Simulation summary

r²SCAN+rVV10 gives Y8SiBi5 in I-4 a volume of the unit cell (28 atoms) of 795.2 Å³. r²SCAN+rVV10 predicts that Te2S in Cm has a volume of the unit cell of 175.8 Å³ and a number of formula units Z of 2.